[r2SCAN+rVV10] monoclinic UB2O6 in C2, #5, temperature: 300: maximum over directions of the lattice thermal conductivity (LTC) at 300 K using r²SCAN with a dispersion correction = 8.4 W m⁻¹ K⁻¹, average LTC at 300 K excluding isotope scattering, from r2SCAN Boltzmann transport calculations = 4.84 W m⁻¹ K⁻¹, average frequency-normalised phonon broadening at 300 K from r2SCAN including dispersion interactions = 3.6 %, Wigner coherence term as a fraction of the total lattice thermal conductivity at 300 K (r2SCAN, Boltzmann transport) = 8 %, 4-phonon to total scattering rate ratio for heat-carrying modes (phonon BTE, r2SCAN, 300 K) = 21 %, phonon mean free path at 50% cumulative lattice thermal conductivity at 300 K (BTE, r2SCAN) = 8.0 nm
[DFT (PBEsol)] Ti3O4F2 in P4/mmm: density ρ = 4.34 g/cm3, DOS(E_F) = 0.30 per eV per atom